Calculated properties

| compound | symmetry | theory | remark | result |
|---|---|---|---|---|
| Co2SnGe2 | P-3m1, No. 164 | TM | doubtful: the cell isn't fully relaxed | volume of the unit cell 74.42 Å³; number of atoms in the cell 5 |
| BaCaBi | P4/nmm, No. 129 | LDA | - | volume of the unit cell (6 atoms) 216.8 Å³ |
| CuAu7 | R3, No. 146 | r²SCAN | - | volume of the unit cell (hexagonal axes) 412.6 Å³; number of formula units Z 3 |
| CoFe | Pnma, No. 62 | r²SCAN+rVV10 | - | volume of the unit cell (Z = 4) 91.15 Å³ |
| RbScTe2 | P63/mmc, No. 194 | MACE-MPA-0+D3(BJ) (machine-learned potential) | - | volume of the unit cell (8 atoms) 264.5 Å³; volume per atom 33.07 Å³ |
| TaWAs2 | Imm2 | HSE | - | volume of the unit cell (Z = 4) 264.2 Å³; volume per atom 16.51 Å³ |
| Pt2AsN3 | P21, No. 4 | GGA-PBEsol | - | volume of the unit cell (Z = 2) 149.1 Å³ |
| ordered Zr0.25Ti0.75O2 | Cmmm, No. 65 | r²SCAN | - | volume of the unit cell 264.0 Å³; number of atoms in the cell 24 |